Calculated properties

## Y5As2O10Br in C2/m
r2SCAN results
unit-cell volume: 525.6 Å³
number of formula units Z: 2

## AlSiO3 in P-31m
SevenNet-0 (machine-learned potential) results
volume of the conventional unit cell (10 atoms): 113.2 Å³

## cesium tetraiodomercurate in P21
LDA results
remark: doubtful
unit cell volume (14 atoms): 618.9 Å³

## GaScO3 in I4/mcm
MACE-MPA-0 (machine-learned potential) results
volume of the conventional unit cell: 246.9 Å³
number of atoms in the cell: 20

## Au2SnInSb in P3m1
PET-OMat-S (machine-learned potential) results
volume of the unit cell: 126.1 Å³
number of atoms in the cell: 5
volume per atom: 25.22 Å³

## MoCoGaC in P-6m2
r2SCAN results
cell volume V: 94.31 Å³
number of formula units Z: 2

## ZrNi4In in F-43m
PET-OMat-S (machine-learned potential) results
volume of the unit cell (Z = 4): 330.4 Å³

## RbCaPS4 in P21/m
r2SCAN+rVV10 results
volume of the conventional unit cell: 355.5 Å³
number of formula units Z: 2

## ScRhGeAl4 in P4/mmm
r2SCAN results
unit cell volume (Z = 1): 117.5 Å³

## NiAuBi2 in P-3m1
PBEsol results
unit cell volume (Z = 1): 87.70 Å³

## Cu2ZrSe3 in C2/m
r2SCAN+rVV10 results
volume of the unit cell: 497.8 Å³
number of formula units Z: 4

## calcium metaniobate in C2/m
r2SCAN results
unit-cell volume: 248.0 Å³
number of atoms in the cell: 18